Simulation summary

* CsTaS3 (P63mc, #186): r2SCAN+rVV10 energy above hull 13 meV/atom, cohesive energy 5.03 eV/atom, density 4.95 g/cm³, formation energy with spin-orbit coupling -1.360 eV/atom
* MnCo2CuN (P4/mmm, #123): r2SCAN lattice constant a 3.727 Å, lattice constant c 3.889 Å, density 7.695 g/cm³, mean distance to the nearest neighbour 2.034 Å
* ThAs2 (Pnma, #62), negative charge carriers (e⁻): HSE06+SOC Seebeck coefficient at 600 K (doping 1e+18 per cm³) 35 μV/K, Seebeck coefficient at 600 K (doping 1e+19 per cm³) 32 μV/K, Seebeck coefficient at 600 K (doping 1e+20 per cm³) 2 μV/K, Seebeck coefficient at 600 K (doping 1e+21 per cm³) -45 μV/K
* Sc5Ni2Ir (I4/mcm, #140): r2SCAN colour CIELAB (L*) 75, colour CIELAB (a*) 2, colour CIELAB (b*) 2, colour CIELAB (C*) 3
* Ca2Hf3O8(110) surface (C2/m, #12), 5.5 Å film: r2SCAN surface energy 1.27 J/m2
* Ca6HfO8 (Fm-3m, #225), vacancy on the Ca sublattice (V_Ca): r2SCAN with HSE06 band edges transition level above valence band (-1/-2) 1.63 eV, transition level below conduction band (-1/-2) 4.22 eV
* GaTeSe2 (P1): r2SCAN+rVV10 volume 28.6 Å³/atom
* Ge2As2S5 (P-3m1, #164): LDA lowest optical phonon at the zone centre (negative if imaginary) -26.21 cm⁻¹
* GaAl2N3 (Cm, #8), at 600 K: r2SCAN frequency below which heat is carried in 100 nm grains (50%) 170 cm-1, frequency below which heat is carried in 100 nm grains (90%) 384 cm-1
* Zr6Ti4MgAg (I4/mmm): PBEsol lowest optical phonon at the zone centre (negative if imaginary) 68.68 cm⁻¹
* β-Si3N4 (P63/m, #176), B on the Si site (B_Si): r2SCAN with HSE06 band edges unpaired electrons (charge 0) 1, unpaired electrons (charge -1) 0.00
* ZnHfRuO6 (P321, #150): r2SCAN largest atomic moment 1.23 μB, magnetisation 0.23 T, size of the spin polarisation at Fermi level 100 %, lead of parallel spins over the best other order 12 meV per magnetic atom